DFT results

According to r2SCAN, tetragonal WCo2Pt in I-4m2 has an E_f of -0.05 eV atom⁻¹. According to r2SCAN+rVV10, monoclinic Au5Ge2Te7 in C2 has an E_f of 0.01 eV atom⁻¹. According to WC, orthorhombic ordered GaP0.25As0.25Sb0.5 in Amm2 has an E_f of -0.19 eV atom⁻¹. According to r2SCAN+rVV10, monoclinic AgTaSb2Te6 in P2_1/m has an E_f of -0.10 eV atom⁻¹. At the PBEsol level, orthorhombic SrIn4AgPd2 in Immm shows an E_f of -0.47 eV atom⁻¹. Measurements on As2S5 (phase not stated) find a formation enthalpy of -146 kJ/mol (298 K). At the r2SCAN+rVV10 level, orthorhombic As2S5 in Fdd2 shows an E_f of -0.06 eV atom⁻¹. According to HSE06, Y2TeS in R-3m has an E_f of -1.89 eV atom⁻¹. According to PBEsol, Ba3FeSb2O6 in P-3m1 has an E_f of -1.88 eV atom⁻¹. According to PBE+D3, cubic LaIr2 in Fd-3m has an E_f of -0.70 eV atom⁻¹. According to HSE06, Nb2MoS4Se2 in P-6m2 (remark: doubtful: it includes the strain energy of another functional's geometry) has an E_f of -1.01 eV atom⁻¹. According to BEEF-vdW, Ag2CuSnTe4 in I-42m (remark: doubtful: it includes the strain energy of another functional's geometry) has an E_f of -0.07 eV atom⁻¹. At the mBEEF level, orthorhombic Hf3AlAs in Cmcm (remark: doubtful: it includes the strain energy of another functional's geometry) shows an E_f of -0.45 eV atom⁻¹.